## Janus SnSSe (space group P3m1, #156)
PET-OMAD-S+D3(BJ) (machine-learned potential) results
conventional cell volume (Z = 1): 66.90 Å³

## PbSn₉O₂₀ (space group P2/c, #13)
r²SCAN+rVV10 results
conventional cell volume: 716.4 Å³
number of formula units Z: 2

## InAlF₆ (space group Fm3̄m, #225)
DFT (r2SCAN) results
conventional cell volume: 462.4 Å³
number of atoms in the cell: 32

## SrCaHf2N4 (space group P4mm)
DFT (r2SCAN) results
conventional cell volume: 129.5 Å³
number of formula units Z: 1

## MgGeN2 (space group I-42d)
MS1 results
conventional cell volume: 186.9 Å³
number of formula units Z: 4

## RhIn₂ (space group Fddd, #70)
DFT (r2SCAN) results
conventional cell volume (48 atoms): 949.4 Å³

## BaMgF₄ (space group Cmc2₁, #36)
PBE0 results
conventional cell volume (24 atoms): 354.0 Å³

## VMnH₄ (space group P4/mmm, #123)
DFT (r2SCAN) results
conventional cell volume: 40.38 Å³
number of atoms in the cell: 6
volume per atom: 6.730 Å³